First-principles data

## orthorhombic Ta3FeRu2 (Cmmm)
r²SCAN results
average interband dielectric loss factor ε″ over the 800–2500 nm band: 39

## monoclinic SrU2S5 (P21/c)
r²SCAN results
magnetic moment: 0.50 μB per atom

## orthorhombic CsNaGeF6 (Pbcm)
r²SCAN results
electron effective mass for density of states calculations: 0.60 m_0
300 K effective density of conduction-band states NC: 1.2e+19 per cm³
energy distance from the lowest conduction band to the next: 0.87 eV
mh*: 16 m_0
hole DOS effective mass: 15 m_0
effective density of states at the valence band edge at 300 K: 1.5e+21 per cm³

## tetragonal GdHgSbO (P4/nmm)
r²SCAN results
electronic density of states N(EF) with SO coupling: 0.17 per eV per atom

## orthorhombic barium metaniobate (BaNb2O6) (Pmma), (0 1 0) face, outermost layer a half layer of BaO2, subsurface Nb2O4, from the bulk band edges
HSE06 results
surface electron affinity χ: 3.12 eV

## Ga2SiSe (I-42d), Si vacancy
HSE06 results
remark: further charges may be stable
transition level (2+/0) above Ev: 0.53 eV
transition level (2+/0) below Ec: 1.22 eV
acceptor level (0/-) above Ev: 0.62 eV
acceptor level (0/-) below Ec: 1.14 eV
double acceptor level (-/2-) above Ev: 0.79 eV
double acceptor level (-/2-) below Ec: 0.96 eV

## orthorhombic YSc3Sb4 (Cmmm)
r2SCAN+rVV10 results
bulk elastic modulus: 70 GPa

## monoclinic Ti3Te3S (P21/m)
r²SCAN results
shortest Ti–S bond length: 2.40 Å
shortest Ti–Te bond length: 2.70 Å